Simulation summary

| Crystal | Symmetry | Case | Theory | Remark | Result |
|---|---|---|---|---|---|
| Fr2VSeS2 | C2/m, #12 | - | HSE06 hybrid DFT | - | calculated bandgap 2.08 eV |
| V3B7O13I | F-43c | temperature: 300 | r2SCAN+U | - | four-phonon contribution to the total scattering rate of heat-carrying phonons at room temperature (BTE, r2SCAN+U) 6.1 %; Λ50 (r2SCAN+U phonon BTE, 300 K) 8.5 nm |
| MoRh5In4 | P4/mmm | - | r2SCAN meta-GGA | - | interband imaginary permittivity ε″ at 0.5 eV 75; interband imaginary permittivity ε″ at 0.75 eV 44; interband imaginary permittivity ε″ at 1 eV 31; interband imaginary permittivity ε″ at 1.25 eV 25; interband imaginary permittivity ε″ at 1.5 eV 22; interband imaginary permittivity ε″ at 2 eV 20 |
| AgCrP2S6 (silver chromium thiophosphate) | P2/c, #13 | - | r2SCAN with spin–orbit coupling | - | magnetocrystalline anisotropy K 0.0030 MJ/m³; magnetocrystalline energy 0.0038 meV per magnetic atom |
| SrCuAlSi2 | I-4m2, #119 | - | r2SCAN meta-GGA | - | Fermi-level DOS projected onto Sr 4d orbitals (per eV per Sr atom) 0.17; Fermi-level DOS projected onto Cu 3d orbitals (per eV per Cu atom) 0.063; Fermi-level DOS projected onto Al 3p orbitals (per eV per Al atom) 0.072; Fermi-level DOS projected onto Si 3p orbitals (per eV per Si atom) 0.16 |
| cubic yttrium oxide | Ia-3, #206 | N_O-Ca_Y associate | HSE06 hybrid DFT | - | (-/2-) CTL above the VBM 3.05 eV; (-/2-) CTL below the CBM 2.61 eV |
| ordered In0.2Al0.8Sb | Imm2, #44 | - | r2SCAN meta-GGA | - | heat of formation -0.26 eV atom⁻¹ |
| HfZrSi4C6 | Cm | +2% biaxial strain in the (001) plane, other dimensions held | HSE06 hybrid DFT | - | calculated direct gap Eg,dir 1.290 eV; reciprocal of the direction-averaged inverse hole effective mass 0.900 mₑ; mean in-plane normal stress in the tension-positive convention 8.695 GPa |
| Y2PaTc2 | C2/c, #15 | - | r2SCAN with the coupling to phonons | - | r2SCAN Sommerfeld coefficient 12.74 mJ/(mol K²) |
| BaAg3Ge | I4mm, #107 | - | HISS | - | lowest zone-center optical phonon frequency (negative if imaginary) 10.00 cm-1 |
| AuAsSe | Cm, #8 | at 300 K | r2SCAN+rVV10 | - | 3rd-order/2nd-order force ratio in percent for thermal displacements with classical statistics 19; percent of heat-carrying phonon scattering due to four-phonon processes 10; percentage contribution of tunneling to thermal conductivity 0.00 |
| Ti2MoCu | P4/mmm, #123 | - | RPA@r2SCAN | - | heat of formation -0.08 eV atom⁻¹ |
| Ba2CaS3 | P-3m1, #164 | Na_Ba center, 1 in 8 | DD-RSH-CAM | doubtful: the k-mesh, or the interpolation on it, may be too coarse | calculated largest eigenvalue gap in the neighborhood of the Fermi level 3.364 eV; calculated E_LUMO − E_HOMO 0.000 eV; net spin magnetization integrated over the cell 0.500 μB; largest atomic spin magnetic moment 0.038 μB |
| C7H7ClO2S | P2_1/c, #14 | - | HSE06 hybrid DFT | - | calculated bandgap 4.81 eV |
| ScCuZn3 | P21/m | - | r2SCAN meta-GGA | - | Cu NQCC (absolute value) 13.8 MHz; frequency of the uppermost Cu NQR line 6.88 MHz |
| amorphous germanium-arsenic-selenium (13 at.% Ge, 15 at.% As and 72 at.% Se) | - | - | r2SCAN+rVV10 | a learned potential made the glass; this method failed its lab check; its conductivities tend to be low | thermal conductivity (Allen-Feldman, 100 K) 0.122 W m-1 K-1; thermal conductivity (Allen-Feldman, 150 K) 0.129 W m-1 K-1; thermal conductivity (Allen-Feldman, 200 K) 0.132 W m-1 K-1; thermal conductivity (Allen-Feldman, 250 K) 0.134 W m-1 K-1; thermal conductivity (Allen-Feldman, 400 K) 0.136 W m-1 K-1; thermal conductivity (Allen-Feldman, 500 K) 0.137 W m-1 K-1 |